First-principles data

We ran r²SCAN on Al3ZnTi2 (R-3m) and found that its lowest optical-branch frequency at the BZ center (negative for an imaginary mode) is 107.7 cm^-1.

We ran HSE06 on Ba4LuRe2O12 (R-3m) and found that its computed minimum vertical gap between the valence and conduction bands is 0.23 eV.

When Hg3MgSe3Te (P3m1) (biaxial ε_∥ = +1.5%, (11-20) plane) is calculated with MS0, the energy difference ΔE with respect to the unstrained lattice is 2.721 meV/atom and the direction-averaged in-plane stress σ_ip (positive for tension) is 1.048 GPa.

We ran r2SCAN+rVV10 on FeNb2Se6 (C2/m) and found that its B_0 is 40 GPa.

When the TiNb3O6(10-11)/HfSe2(0001) interface is calculated with r2SCAN+rVV10 with HSE06 band edges, the valence-band offset (TiNb3O6 minus HfSe2) is 0.38 eV and the conduction-band offset (TiNb3O6 minus HfSe2) is 0.73 eV.

When antisite nitrogen on the gallium sublattice in Ga3ScN4 (Cm) (Wyckoff position 2a at (0.5, 0, 0.49), chemical potentials most favourable to the defect) is calculated with r2SCAN with HSE06 band edges (remark: further charges may be stable), the formation energy (charge +2, Fermi level at VBM) is 4.26 eV, the formation energy (charge +1, Fermi level at VBM) is 5.59 eV, the formation energy (charge 0, Fermi level at VBM) is 7.07 eV, the formation energy (charge -1, Fermi level at VBM) is 9.47 eV and the formation energy (charge -2, Fermi level at VBM) is 12.95 eV.

When RuGd2B6 (Pbam) is calculated with r²SCAN, the site-resolved magnetic moment (Ru) is -0.06 μ_B.

We ran MACE-MPA-0 (machine-learned potential) on Ni4CoPd2 (Imm2) and found that its lowest optical-branch frequency at the BZ center (negative for an imaginary mode) is 78.30 cm^-1.

When PuTl2O2Cl4 (C2/m) is calculated with r2SCAN+rVV10 shifted to the HSE06 gap, the computed absorption onset energy minus bandgap is 0.10 eV, the photon energy at which the direct absorption coefficient reaches 10 μm⁻¹ is 3.53 eV, the α_dir(589 nm) is 0.00 per μm and the ideal PCE at 0.5 μm absorber thickness (direct transitions only) is 16.4 %.

We ran r²SCAN on Al2Au3NiHf2 (P3m1) and found that its PDOS(E_F) of hafnium 5d orbitals per eV per atom of Hf is 0.72, its PDOS(E_F) of nickel 3d orbitals per eV per atom of Ni is 0.50, its PDOS(E_F) of gold 5d orbitals per eV per atom of Au is 0.11 and its PDOS(E_F) of aluminum 3p orbitals per eV per atom of Al is 0.31.

We ran r²SCAN on Ir2CoAl3 (P4/mmm) and found that its elastic stiffness c13 is 149.8 GPa, its elastic stiffness c33 is 377.3 GPa, its elastic stiffness c44 is 146.3 GPa, its max. atomic spin moment m_s is 0.689 μ_B, its Poisson's ratio (Voigt–Reuss–Hill average) is 0.252 and its longitudinal sound velocity v_l (polycrystalline) is 6.009 km/s.

When Cs2SnS3 (C2/m) is calculated with r2SCAN+rVV10, the mean on-site force constant Φ_ii of Cs is 26 N/m, the mean on-site force constant Φ_ii of Sn is 246 N/m and the mean on-site force constant Φ_ii of S is 101 N/m.